DFT results

compound, space group, functional, formation energy [eV/atom]
BaPd4In4, "I4/m, #87", DFT-r2SCAN, -0.55